First-principles data

| Compound | Space group | Case | Method | Remark | Result |
|---|---|---|---|---|---|
| Ti3InAl2 | P4/mmm | - | r2SCAN+D3(BJ)-ATM | - | theoretical band gap E_g 0.00 eV |
| ZrPdCuIn | P42/mmc | - | r2SCAN meta-GGA | - | average DOS within approximately ±0.4 eV of the Fermi level 0.413 states/eV per atom |
| CaAgSn | Imm2 | - | r2SCAN meta-GGA | - | Ca 3d partial density of states at the Fermi level per eV per Ca atom 0.20; Ag 4d partial density of states at the Fermi level per eV per Ag atom 0.051; Sn 5s partial density of states at the Fermi level per eV per Sn atom 0.012; Sn 5p partial density of states at the Fermi level per eV per Sn atom 0.43 |
| RbTbSe2 (10-14) [R-3m] covered by YB2 (10-10) [P6/mmm] | - | - | r2SCAN+rVV10 | this method failed a lab check: work of separation | interface separation energy 1.36 J/m^2 |
| BaZnTiSe4 (100) surface | P4/nbm | 12.2 Å thick | vdW-DF-cx | - | theoretical band gap E_g 1.61 eV |
| Sc2Mn3Ni | P63/mmc | - | r2SCAN meta-GGA | - | stiffness coefficient c11 144 GPa; stiffness coefficient c12 34.1 GPa; stiffness coefficient c13 46.1 GPa; stiffness coefficient c33 191 GPa; stiffness coefficient c44 62.8 GPa |
| rocksalt calcium sulfide (210) surface | Fm-3m | terminated by a half layer of CaS over CaS, from the bulk band edges | HSE06 hybrid DFT | - | VBM depth below vacuum 5.47 eV |
| BaSrAuSb | F-43m | - | EV93 | - | theoretical minimum direct band gap 1.134 eV |